Simulation summary

We ran r2SCAN on HfFe$_{3}$Zn$_{9}$ (C2/m) and found that its magnetic moment per atom is 0.19 μB/atom.
We ran HISS on manganese ditelluride (MnTe$_{2}$) (P$\bar{3}$m1) (using the VTe$_{2}$ cell parameters) and found that its magnetic moment per atom is 1.03 μB/atom.
We ran r2SCAN+rVV10 on Y$_{6}$AlTe$_{2}$ (P$\bar{6}$2m) and found that its magnetic moment per atom is 0.30 μB/atom.
We ran r2SCAN on Ni$_{12}$IrZn$_{3}$ (P4/mmm) and found that its magnetic moment per atom is 0.42 μB/atom.
We ran r2SCAN+rVV10 on RhIn$_{31}$Sb$_{32}$ (P$\bar{4}$3m) and found that its magnetic moment per atom is 0.00 μB/atom.
We ran r2SCAN on NiGeSb (P21/c) and found that its magnetic moment per atom is 0.00 μB/atom.
We ran r2SCAN on scandium monosilicide (ScSi) (Pnma) and found that its magnetic moment per atom is 0.00 μB/atom.
We ran r2SCAN on Fe5Zn4 (I4/mmm) and found that its magnetic moment per atom is 1.44 μB/atom.
When Sr$_{2}$MnTaO$_{6}$ (Fm$\bar{3}$m) is calculated with PBEsol+SOC, the magnetic moment per atom is 0.40 μB/atom.
We ran r2SCAN+rVV10 on K2LiPa3S8 (Cm) and found that its magnetic moment per atom is 0.14 μB/atom.
When BaMg$_{2}$CrH$_{8}$ (P$\bar{3}$m1) is calculated with r2SCAN, the magnetic moment per atom is 0.17 μB/atom.
We ran r2SCAN+rVV10 on Ir$_{5}$Se$_{8}$ (C2/m) and found that its magnetic moment per atom is 0.00 μB/atom.
When ScTiSbO$_{6}$ (Pna2$_{1}$) is calculated with r2SCAN+rVV10, the magnetic moment per atom is 0.00 μB/atom.
We ran r2SCAN on Y$_{2}$Fe$_{3}$Al (P6$_{3}$/mmc) and found that its magnetic moment per atom is 0.00 μB/atom.
When HfZrTi$_{2}$V$_{2}$Ru$_{2}$ (P$\bar{4}$m2) is calculated with optB88-vdW, the magnetic moment per atom is 0.00 μB/atom.
When CsBaAs (F$\bar{4}$3m) is calculated with r2SCAN, the magnetic moment per atom is 0.00 μB/atom.
When V$_{2}$MoS$_{6}$ (P$\bar{6}$m2) is calculated with MS-B86bl, the magnetic moment per atom is 0.22 μB/atom.
We ran r2SCAN on CaMnSi (P4/nmm) and found that its magnetic moment per atom is 0.00 μB/atom.
We ran r2SCAN on K$_{2}$Na$_{5}$ (R$\bar{3}$m) and found that its magnetic moment per atom is 0.00 μB/atom.
We ran PBEsol+SOC on CoNiCd2 (P4/mmm) (remark: doubtful) and found that its magnetic moment per atom is 0.28 μB/atom.
We ran r2SCAN on NaEuPt$_{2}$P$_{2}$ (P6$_{3}$/mmc) and found that its magnetic moment per atom is 1.11 μB/atom.
When LiSnB$_{6}$ (Cmce) is calculated with r2SCAN+rVV10, the magnetic moment per atom is 0.00 μB/atom.
When CuCr$_{3}$O$_{8}$ (C2/m) is calculated with r2SCAN+U, the magnetic moment per atom is 0.25 μB/atom.
We ran PBEsol on Sr$_{2}$UMnO$_{6}$ (Fm$\bar{3}$m) and found that its magnetic moment per atom is 0.50 μB/atom.